Computed values

With r²SCAN, we obtain for Ta₅N₆ (space group #193) (temperature: 600 K) (remark: metallic, and in good metals electrons carry most of the heat; by r2SCAN, their part is 5.3 W/(m K) at 300 K; the lattice part leaves out scattering by electrons, so may be too high) a lattice thermal conductivity κ_L of 4.7 W/(m·K), a κ_L (isotopically pure) of 4.7 W/(m·K), a lattice thermal conductivity at a crystallite size of 100 nm of 3.7 W/(m·K), a lattice thermal diffusivity α_L of 1.4 mm²/s, a C_V of 3.44 MJ/(m³ K) and an anharmonic linewidth/frequency (heat-capacity-weighted, %) of 2.4.

Calculations on GaZnON (space group #29) (temperature: 300 K) with r²SCAN yield a lattice thermal conductivity (κ_l) along [100] of 43 W/(m·K), a κ_lat (b axis) of 35 W/(m·K) and a κ_L,c of 47 W/(m·K).

Calculations on Pd₃As₂S₈ (space group #164) (temperature: 300 K) with r2SCAN+rVV10 yield a lattice thermal conductivity (κ_l) along [100] of 2.4 W/(m·K), a κ_lat (b axis) of 2.4 W/(m·K) and a κ_L,c of 2.0 W/(m·K).

With r²SCAN, we obtain for ZrOSe (space group #198) (temperature: 600 K) a lattice thermal conductivity κ_L of 4.0 W/(m·K), a κ_L (isotopically pure) of 4.1 W/(m·K), a lattice thermal conductivity at a crystallite size of 100 nm of 3.0 W/(m·K), a lattice thermal diffusivity α_L of 1.7 mm²/s, a C_V of 2.39 MJ/(m³ K) and an anharmonic linewidth/frequency (heat-capacity-weighted, %) of 1.6.

Calculations on trirutile magnesium bismuthate (temperature: 300 K) with r²SCAN yield a lattice thermal conductivity (κ_l) along [100] of 13 W/(m·K), a κ_lat (b axis) of 13 W/(m·K) and a κ_L,c of 14 W/(m·K).

Calculations on Cu2ZnSiTe3S (space group Cm) (at 300 K) with r²SCAN yield a lattice thermal conductivity (κ_l) along [100] of 6.0 W/(m·K), a κ_lat (b axis) of 6.4 W/(m·K) and a κ_L,c of 5.9 W/(m·K).

Calculations on Fe₂CuAgO₄ (space group #187) (temperature: 600 K) with r2SCAN+U yield a lattice thermal conductivity κ_L of 8.1 W/(m·K), a κ_L (isotopically pure) of 8.1 W/(m·K), a lattice thermal conductivity at a crystallite size of 100 nm of 5.8 W/(m·K), a lattice thermal diffusivity α_L of 2.5 mm²/s, a C_V of 3.26 MJ/(m³ K) and an anharmonic linewidth/frequency (heat-capacity-weighted, %) of 4.6.

Calculations on AgBi2O4 (space group P4/ncc) (at 300 K) with r²SCAN yield a lattice thermal conductivity κ_L of 4.0 W/(m·K), a κ_L (isotopically pure) of 4.0 W/(m·K), a lattice thermal conductivity at a crystallite size of 100 nm of 2.8 W/(m·K), a lattice thermal diffusivity α_L of 1.9 mm²/s, a C_V of 2.09 MJ/(m³ K) and an anharmonic linewidth/frequency (heat-capacity-weighted, %) of 2.8.

With r²SCAN, we obtain for Mg2PdO4 (space group Cmmm) (at 300 K) a lattice thermal conductivity κ_L of 25 W/(m·K), a κ_L (isotopically pure) of 27 W/(m·K), a lattice thermal conductivity at a crystallite size of 100 nm of 16 W/(m·K), a lattice thermal diffusivity α_L of 9.0 mm²/s, a C_V of 2.80 MJ/(m³ K) and an anharmonic linewidth/frequency (heat-capacity-weighted, %) of 1.1.

Calculations on PbO2 (space group Pnma) (at 600 K) with r²SCAN yield a lattice thermal conductivity (κ_l) along [100] of 2.2 W/(m·K), a κ_lat (b axis) of 3.3 W/(m·K) and a κ_L,c of 3.0 W/(m·K).

With r²SCAN, we obtain for L11 CuPt (space group #166) (temperature: 600 K) (remark: metallic, and in good metals electrons carry most of the heat; by r2SCAN, their part is 220 W/(m K) at 300 K; the lattice part leaves out scattering by electrons, so may be too high) a lattice thermal conductivity (κ_l) along [100] of 3.0 W/(m·K), a κ_lat (b axis) of 3.0 W/(m·K) and a κ_L,c of 2.2 W/(m·K).

With r²SCAN, we obtain for Er₂Na₂B₂TeO₁₀ (space group #14) (temperature: 600 K) a lattice thermal conductivity κ_L of 1.9 W/(m·K), a κ_L (isotopically pure) of 2.0 W/(m·K), a lattice thermal conductivity at a crystallite size of 100 nm of 1.6 W/(m·K), a lattice thermal diffusivity α_L of 0.62 mm²/s, a C_V of 3.10 MJ/(m³ K) and an anharmonic linewidth/frequency (heat-capacity-weighted, %) of 5.3.

With r2SCAN+rVV10, we obtain for CdMg₃Te₄ (space group #115) (temperature: 300 K) a lattice thermal conductivity (κ_l) along [100] of 6.6 W/(m·K), a κ_lat (b axis) of 6.6 W/(m·K) and a κ_L,c of 4.8 W/(m·K).

Calculations on Mg₂BiYO₆ (space group #146) (temperature: 300 K) with r²SCAN yield a lattice thermal conductivity κ_L of 7.7 W/(m·K), a κ_L (isotopically pure) of 7.7 W/(m·K), a lattice thermal conductivity at a crystallite size of 100 nm of 4.5 W/(m·K), a lattice thermal diffusivity α_L of 2.9 mm²/s, a C_V of 2.65 MJ/(m³ K) and an anharmonic linewidth/frequency (heat-capacity-weighted, %) of 1.5.

Calculations on SnZnMgO₄ (space group #74) (temperature: 300 K) with r²SCAN yield a lattice thermal conductivity κ_L of 20 W/(m·K), a κ_L (isotopically pure) of 21 W/(m·K), a lattice thermal conductivity at a crystallite size of 100 nm of 9.0 W/(m·K), a lattice thermal diffusivity α_L of 7.3 mm²/s, a C_V of 2.74 MJ/(m³ K) and an anharmonic linewidth/frequency (heat-capacity-weighted, %) of 1.2.

Calculations on PtCuLa₄Ba₂O₁₀ (space group #65) (temperature: 300 K) with r²SCAN yield a lattice thermal conductivity κ_L of 2.6 W/(m·K), a κ_L (isotopically pure) of 2.6 W/(m·K), a lattice thermal conductivity at a crystallite size of 100 nm of 2.2 W/(m·K), a lattice thermal diffusivity α_L of 1.1 mm²/s, a C_V of 2.30 MJ/(m³ K) and an anharmonic linewidth/frequency (heat-capacity-weighted, %) of 3.2.

Calculations on PtCuBa₃O₆ (space group #15) (temperature: 600 K) with r²SCAN yield a lattice thermal conductivity κ_L of 2.5 W/(m·K), a κ_L (isotopically pure) of 2.5 W/(m·K), a lattice thermal conductivity at a crystallite size of 100 nm of 2.0 W/(m·K), a lattice thermal diffusivity α_L of 0.98 mm²/s, a C_V of 2.51 MJ/(m³ K) and an anharmonic linewidth/frequency (heat-capacity-weighted, %) of 3.8.

Calculations on Rh₂Cs₃F₉ (space group #194) (temperature: 300 K) with r²SCAN yield a lattice thermal conductivity (κ_l) along [100] of 0.54 W/(m·K), a κ_lat (b axis) of 0.54 W/(m·K) and a κ_L,c of 0.70 W/(m·K).

Calculations on KLaS2 (space group R-3m) (at 300 K) with r2SCAN+rVV10 yield a lattice thermal conductivity κ_L of 4.3 W/(m·K), a κ_L (isotopically pure) of 4.3 W/(m·K), a lattice thermal conductivity at a crystallite size of 100 nm of 3.1 W/(m·K), a lattice thermal diffusivity α_L of 3.1 mm²/s, a C_V of 1.37 MJ/(m³ K) and an anharmonic linewidth/frequency (heat-capacity-weighted, %) of 1.6.

Calculations on Ca2BiScO6 (space group P21/c) (at 600 K) with r²SCAN yield a lattice thermal conductivity κ_L of 2.3 W/(m·K), a κ_L (isotopically pure) of 2.3 W/(m·K), a lattice thermal conductivity at a crystallite size of 100 nm of 2.0 W/(m·K), a lattice thermal diffusivity α_L of 0.76 mm²/s, a C_V of 3.04 MJ/(m³ K) and an anharmonic linewidth/frequency (heat-capacity-weighted, %) of 6.3.

With r2SCAN+rVV10, we obtain for vanadia (space group #12) (temperature: 300 K) a lattice thermal conductivity κ_L of 7.1 W/(m·K), a κ_L (isotopically pure) of 7.1 W/(m·K), a lattice thermal conductivity at a crystallite size of 100 nm of 5.2 W/(m·K), a lattice thermal diffusivity α_L of 3.0 mm²/s, a C_V of 2.39 MJ/(m³ K) and an anharmonic linewidth/frequency (heat-capacity-weighted, %) of 2.6. Measurements on V2O5 (Pmmn) find a thermal conductivity of 4.4 W/(m K) (298 K).

Calculations on GaCrSnO6 (space group P42nm) (at 600 K) with r2SCAN+U yield a lattice thermal conductivity κ_L of 3.3 W/(m·K), a κ_L (isotopically pure) of 3.3 W/(m·K), a lattice thermal conductivity at a crystallite size of 100 nm of 3.0 W/(m·K), a lattice thermal diffusivity α_L of 0.91 mm²/s, a C_V of 3.66 MJ/(m³ K) and an anharmonic linewidth/frequency (heat-capacity-weighted, %) of 6.8.

With r²SCAN, we obtain for terbium tin oxide (space group #227) (temperature: 300 K) a lattice thermal conductivity κ_L of 3.7 W/(m·K), a κ_L (isotopically pure) of 3.7 W/(m·K), a lattice thermal conductivity at a crystallite size of 100 nm of 2.4 W/(m·K), a lattice thermal diffusivity α_L of 1.5 mm²/s, a C_V of 2.51 MJ/(m³ K) and an anharmonic linewidth/frequency (heat-capacity-weighted, %) of 3.5.

With r²SCAN, we obtain for V₅Rb₃O₁₄ (space group #157) (temperature: 300 K) a lattice thermal conductivity (κ_l) along [100] of 1.3 W/(m·K) and a κ_lat (b axis) of 1.3 W/(m·K).